First-principles data

crystal  symmetry  system  theory  result
4H-SiC  -  P_Si-O_i  r2SCAN  charge-state transition level (-1/+1) referenced to the VBM 1.81 eV
DyCuSi  P63/mmc  -  r2SCAN  bulk resistivity times mean free path along the axis where the product is largest 46.2 ×10⁻¹⁶ Ω m²